Simulation summary

Task: estimate the GGA-PBEsol result for La2Pd2Cd (P4/mbm).
Answer: unit cell volume (Z = 2) 237.3 Å³

Q: What does MACE-MPA-0 (machine-learned potential) give for BaCuAs (I41md)?
A: The unit cell volume is 308.4 Å³ and the number of atoms in the cell is 12.

Q: What does r²SCAN give for Al3CSc5 (P6_3/mcm)?
A: The unit cell volume is 353.3 Å³ and the number of formula units Z is 2.

Q: What does GGA-PBEsol give for Al3As6Ga2In (Pm)?
A: The unit cell volume (12 atoms) is 283.6 Å³.

Task: estimate the SevenNet-0 (machine-learned potential) result for K4HClBr2 (P2/m).
Answer: unit cell volume (8 atoms) 267.2 Å³

Q: What does rigid-ion Morse (force field) give for CoNiO6Ti2 (R3)?
A: The unit cell volume (hexagonal axes) is 314.8 Å³, the number of formula units Z is 3 and the volume per atom is 10.49 Å³.

Q: What does r²SCAN give for RuTlV6 (Pm-3)?
A: The unit cell volume is 114.0 Å³, the number of formula units Z is 1 and the volume per atom is 14.25 Å³.

Q: What does HSEsol give for Ag8Cd15Al8SnS32 (I-4)?
A: The unit cell volume (Z = 2) is 2925 Å³ and the volume per atom is 22.85 Å³.

Task: estimate the HSE result for CoNiZn2 (P4/mmm).
Answer: unit cell volume (Z = 1) 46.54 Å³ and volume per atom 11.64 Å³

Task: estimate the GGA-PBEsol result for VNbCN (C2/m).
Answer: unit cell volume (16 atoms) 157.5 Å³

Task: estimate the r²SCAN result for Ag7SeS3 (Cm).
Answer: unit cell volume 455.0 Å³ and number of atoms in the cell 22

Task: estimate the r2SCAN+rVV10 result for Cl2MoO (C2/m).
Answer: unit cell volume 303.7 Å³ and number of atoms in the cell 16

Task: estimate the PBEsol+D3 result for AlAsIn3P3 (Pmm2).
Answer: unit cell volume (8 atoms) 193.8 Å³

Task: estimate the rigid-ion Morse (force field) result for O6Sr2TiZr (P4mm) (remark: doubtful).
Answer: unit cell volume 133.1 Å³, number of formula units Z 1 and volume per atom 13.31 Å³

Q: What does SG4 give for GeSc2Se (C2/m)?
A: The unit cell volume (8 atoms) is 160.3 Å³.

Q: What does GGA-PBEsol give for SrCaCu2O4 (P4/mmm)?
A: The unit cell volume is 97.54 Å³ and the number of formula units Z is 1.

Q: What does GGA-PBEsol give for NiTa3 (Pm-3n)?
A: The unit cell volume is 127.8 Å³ and the number of formula units Z is 2.

Q: What does r2SCAN+rVV10 give for BaSe4W (Pnma)?
A: The unit cell volume is 748.1 Å³ and the number of atoms in the cell is 24.

Q: What does MACE-MPA-0 (machine-learned potential) give for A15 IrTi3?
A: The unit cell volume is 122.9 Å³, the number of atoms in the cell is 8 and the volume per atom is 15.37 Å³.

Q: What does DFT-LDA give for NiO3Y (P6_3/mmc)?
A: The unit cell volume (10 atoms) is 113.9 Å³.

Q: What does r2SCAN+rVV10 give for I2Mg9Se8 (P-3m1)?
A: The unit cell volume is 423.3 Å³ and the number of formula units Z is 1.

Task: estimate the r²SCAN result for Rb2NbCl6 (Fm-3m).
Answer: unit cell volume 1021 Å³ and number of formula units Z 4

Task: estimate the SevenNet-0 (machine-learned potential) result for N2NbZr (Pmmn).
Answer: unit cell volume 92.78 Å³ and number of formula units Z 2

Q: What does r2SCAN+rVV10 give for K2FeCl5 (C2/c)?
A: The unit cell volume is 855.4 Å³ and the number of formula units Z is 4.

Task: estimate the HSE result for AlBr6La (Fm-3m).
Answer: unit cell volume (32 atoms) 1267 Å³

Task: estimate the r²SCAN result for CaIn (I4/mmm).
Answer: unit cell volume (16 atoms) 451.8 Å³

Q: What does optPBE-vdW give for S6SnTaZr (Cm)?
A: The unit cell volume is 415.2 Å³ and the number of formula units Z is 2.

Q: What does GGA-PBEsol give for C5Hf2TaW2 (C2/m)?
A: The unit cell volume is 221.7 Å³ and the number of formula units Z is 2.

Q: What does PET-MAD-S 1.6 (machine-learned potential) give for CsRb2In9 (I-4m2)?
A: The unit cell volume is 828.8 Å³ and the number of formula units Z is 2.

Task: estimate the PET-OMat-S (machine-learned potential) result for GeMgMn (P4/nmm).
Answer: unit cell volume 97.50 Å³ and number of formula units Z 2

Q: What does r²SCAN give for Cl4InNa2Tl (P2/m)?
A: The unit cell volume is 216.0 Å³ and the number of formula units Z is 1.

Q: What does HSE give for A15 V3Sn (Pm-3n)?
A: The unit cell volume is 118.4 Å³ and the number of formula units Z is 2.